Calculated properties

InAl5 [C2/m, monoclinic]
functional: DFT (r2SCAN)
5s-projected electron count per In site in the occupied bands: 1.1
DOS-weighted average of E − EF over occupied In 5s states: -5.34 eV
5p-projected electron count per In site in the occupied bands: 2.0
DOS-weighted average of E − EF over occupied In 5p states: -4.40 eV
3p-projected electron count per Al site in the occupied bands: 2.0
DOS-weighted average of E − EF over occupied Al 3p states: -4.40 eV

HfCuBi [Pmma, orthorhombic]
functional: r2SCAN+rVV10
6p-projected electron count per Bi site in the occupied bands: 3.4
DOS-weighted average of E − EF over occupied Bi 6p states: -2.66 eV

Rb2ThCl6 [P21/c, monoclinic]
functional: r2SCAN+rVV10
4p-projected electron count per Rb site in the occupied bands: 6.0
mean energy of the filled rubidium 4p states measured from the valence band edge: -8.11 eV
6d-projected electron count per Th site in the occupied bands: 2.1
5f-projected electron count per Th site in the occupied bands: 0.6
mean energy of the filled thorium 5f states measured from the valence band edge: -0.51 eV
3p-projected electron count per Cl site in the occupied bands: 5.5

LaAu11Zn [C2/m, monoclinic]
functional: DFT (r2SCAN)
3d-projected electron count per Zn site in the occupied bands: 10
DOS-weighted average of E − EF over occupied Zn 3d states: -7.76 eV

BiSnSe [R3m, rhombohedral]
functional: r2SCAN+rVV10
5p-projected electron count per Sn site in the occupied bands: 1.9
4p-projected electron count per Se site in the occupied bands: 4.5
DOS-weighted average of E − EF over occupied Se 4p states: -3.59 eV

Ce2RuAl [P63cm, hexagonal]
functional: DFT (r2SCAN)
3p-projected electron count per Al site in the occupied bands: 1.9
DOS-weighted average of E − EF over occupied Al 3p states: -1.94 eV

MgS2O6·6H2O [P-1, triclinic]
functional: r2SCAN+rVV10
1s-projected electron count per H site in the occupied bands: 0.3
mean energy of the filled hydrogen 1s states measured from the valence band edge: -6.41 eV
3p-projected electron count per S site in the occupied bands: 1.8
mean energy of the filled sulfur 3p states measured from the valence band edge: -6.23 eV
2p-projected electron count per O site in the occupied bands: 5.0
mean energy of the filled oxygen 2p states measured from the valence band edge: -2.88 eV

Pd12In3Sn [P4/mmm, tetragonal]
functional: DFT (r2SCAN)
4d-projected electron count per Pd site in the occupied bands: 9.4
DOS-weighted average of E − EF over occupied Pd 4d states: -2.51 eV
5s-projected electron count per In site in the occupied bands: 1.1
DOS-weighted average of E − EF over occupied In 5s states: -5.94 eV
5p-projected electron count per In site in the occupied bands: 1.9
DOS-weighted average of E − EF over occupied In 5p states: -3.60 eV

Ca5Bi2Sb2 [Cmce, orthorhombic]
functional: r2SCAN+rVV10
6s-projected electron count per Bi site in the occupied bands: 1.8
DOS-weighted average of E − EF over occupied Bi 6s states: -10.17 eV
6p-projected electron count per Bi site in the occupied bands: 4.9
DOS-weighted average of E − EF over occupied Bi 6p states: -1.54 eV
5s-projected electron count per Sb site in the occupied bands: 1.8
DOS-weighted average of E − EF over occupied Sb 5s states: -9.55 eV

Pd3Te2Se6 [R-3, rhombohedral]
functional: DFT (r2SCAN)
4d-projected electron count per Pd site in the occupied bands: 9.0
DOS-weighted average of E − EF over occupied Pd 4d states: -3.66 eV
5s-projected electron count per Te site in the occupied bands: 1.8
DOS-weighted average of E − EF over occupied Te 5s states: -12.25 eV
5p-projected electron count per Te site in the occupied bands: 3.9
DOS-weighted average of E − EF over occupied Te 5p states: -4.23 eV

LaPd2Si2 [P4/nmm, tetragonal]
functional: DFT (r2SCAN)
3p-projected electron count per Si site in the occupied bands: 2.8
DOS-weighted average of E − EF over occupied Si 3p states: -3.25 eV

K2CaPbCl6 [P21/c, monoclinic]
functional: r2SCAN+rVV10
3p-projected electron count per K site in the occupied bands: 6.0
mean energy of the filled potassium 3p states measured from the valence band edge: -11.61 eV
6s-projected electron count per Pb site in the occupied bands: 2.0
mean energy of the filled lead 6s states measured from the valence band edge: -5.57 eV
6p-projected electron count per Pb site in the occupied bands: 1.2
3p-projected electron count per Cl site in the occupied bands: 5.7

CaCd2TeO6 [P21/c, monoclinic]
functional: DFT (r2SCAN)
2p-projected electron count per O site in the occupied bands: 5.2
mean energy of the filled oxygen 2p states measured from the valence band edge: -2.02 eV

Cs2PbCe2Se6 [C2/m, monoclinic]
functional: r2SCAN+rVV10
4f-projected electron count per Ce site in the occupied bands: 1.0
mean energy of the filled cerium 4f states measured from the valence band edge: -0.68 eV
4p-projected electron count per Se site in the occupied bands: 4.6
mean energy of the filled selenium 4p states measured from the valence band edge: -1.36 eV

NbMnGe [Pnma, orthorhombic]
functional: DFT (r2SCAN)
4d-projected electron count per Nb site in the occupied bands: 4.4
DOS-weighted average of E − EF over occupied Nb 4d states: -2.56 eV
3d-projected electron count per Mn site in the occupied bands: 5.8
DOS-weighted average of E − EF over occupied Mn 3d states: -2.42 eV
4s-projected electron count per Ge site in the occupied bands: 1.3
DOS-weighted average of E − EF over occupied Ge 4s states: -9.90 eV

C12H9ClFNO3 [P-1, triclinic]
functional: r2SCAN+rVV10
2p-projected electron count per N site in the occupied bands: 3.3
mean energy of the filled nitrogen 2p states measured from the valence band edge: -6.43 eV
3p-projected electron count per Cl site in the occupied bands: 5.0
mean energy of the filled chlorine 3p states measured from the valence band edge: -3.25 eV
2p-projected electron count per F site in the occupied bands: 5.3
mean energy of the filled fluorine 2p states measured from the valence band edge: -6.09 eV

C4H7NO2S [P212121, orthorhombic]
functional: r2SCAN+rVV10
2p-projected electron count per C site in the occupied bands: 2.6
mean energy of the filled carbon 2p states measured from the valence band edge: -5.63 eV
1s-projected electron count per H site in the occupied bands: 0.6
mean energy of the filled hydrogen 1s states measured from the valence band edge: -6.34 eV
2p-projected electron count per O site in the occupied bands: 4.7
mean energy of the filled oxygen 2p states measured from the valence band edge: -2.94 eV

FeRh6Pt [P-6m2, hexagonal]
functional: DFT (r2SCAN)
3d-projected electron count per Fe site in the occupied bands: 6.4
DOS-weighted average of E − EF over occupied Fe 3d states: -3.82 eV
4d-projected electron count per Rh site in the occupied bands: 8.2
DOS-weighted average of E − EF over occupied Rh 4d states: -3.00 eV
5d-projected electron count per Pt site in the occupied bands: 8.8
DOS-weighted average of E − EF over occupied Pt 5d states: -4.25 eV

C32H36Cl2N4O4Ru [P-1]
functional: r2SCAN+rVV10
2p-projected electron count per C site in the occupied bands: 2.7
mean energy of the filled carbon 2p states measured from the valence band edge: -5.89 eV
2p-projected electron count per O site in the occupied bands: 4.6
mean energy of the filled oxygen 2p states measured from the valence band edge: -5.15 eV
3p-projected electron count per Cl site in the occupied bands: 5.5
mean energy of the filled chlorine 3p states measured from the valence band edge: -2.96 eV

MgMn2Au8 [C2/m, monoclinic]
functional: DFT (r2SCAN)
3d-projected electron count per Mn site in the occupied bands: 5.5
DOS-weighted average of E − EF over occupied Mn 3d states: -3.62 eV
5d-projected electron count per Au site in the occupied bands: 9.8
DOS-weighted average of E − EF over occupied Au 5d states: -4.76 eV

KAl(SO4)2 [C2/m, monoclinic]
functional: DFT (r2SCAN)
2p-projected electron count per O site in the occupied bands: 4.9
mean energy of the filled oxygen 2p states measured from the valence band edge: -3.07 eV

YCo4B4 [P42/nmc]
functional: DFT (r2SCAN)
4d-projected electron count per Y site in the occupied bands: 2.2
DOS-weighted average of E − EF over occupied Y 4d states: -3.73 eV
3d-projected electron count per Co site in the occupied bands: 7.8
DOS-weighted average of E − EF over occupied Co 3d states: -2.42 eV
2p-projected electron count per B site in the occupied bands: 2.6
DOS-weighted average of E − EF over occupied B 2p states: -4.52 eV

TiTa2Fe8Al [P3m1, trigonal]
functional: DFT (r2SCAN)
3d-projected electron count per Ti site in the occupied bands: 2.9
DOS-weighted average of E − EF over occupied Ti 3d states: -2.11 eV
5d-projected electron count per Ta site in the occupied bands: 4.1
DOS-weighted average of E − EF over occupied Ta 5d states: -2.69 eV
3d-projected electron count per Fe site in the occupied bands: 6.8
DOS-weighted average of E − EF over occupied Fe 3d states: -2.60 eV

TiWZn [P4/nmm, tetragonal]
functional: DFT (r2SCAN)
3d-projected electron count per Ti site in the occupied bands: 3.0
DOS-weighted average of E − EF over occupied Ti 3d states: -1.96 eV
5d-projected electron count per W site in the occupied bands: 5.0
DOS-weighted average of E − EF over occupied W 5d states: -2.72 eV
3d-projected electron count per Zn site in the occupied bands: 10
DOS-weighted average of E − EF over occupied Zn 3d states: -7.87 eV